DFT results

KLaTe2 in I41/amd by r2SCAN+rVV10 -> volume of the unit cell 595.8 Å³, number of atoms in the cell 16
Ti5Nb in P6/mmm by DFT (PBEsol) -> unit-cell volume (6 atoms) 100.2 Å³
Ge3O5 in P21/c by r2SCAN+rVV10 -> unit cell volume 343.4 Å³, number of formula units Z 4, volume per atom 10.73 Å³
cubic LuH2 by DFT-LDA -> volume of the unit cell 119.1 Å³, number of atoms in the cell 12, volume per atom 9.925 Å³
Ti2GeN in P63/mmc by rev-vdW-DF2 -> unit cell volume 102.0 Å³, number of atoms in the cell 8
Mn6AgZnN2 in P4/mmm by SevenNet-0 (machine-learned potential) -> cell volume V (Z = 1) 120.4 Å³, volume per atom 12.04 Å³
NaOH in P21/c by r2SCAN+rVV10 -> volume of the unit cell 114.7 Å³, number of atoms in the cell 12
ReRuSiP in P21 by r2SCAN meta-GGA -> unit-cell volume (8 atoms) 108.7 Å³, volume per atom 13.59 Å³
B2 ScRu in Pm-3m by DFT (PBEsol) -> volume of the conventional unit cell 31.82 Å³, number of formula units Z 1
La2CuAu in Pmn21 by r2SCAN meta-GGA -> cell volume V 211.3 Å³, number of atoms in the cell 8
UPdSb in P63/mmc by r2SCAN meta-GGA (remark: doubtful: this method may have relaxed the cell to another structure than the given one) -> unit-cell volume (Z = 2) 126.4 Å³
ZnNi7B16O32 in C2 by r2SCAN+U -> conventional cell volume (Z = 2) 862.4 Å³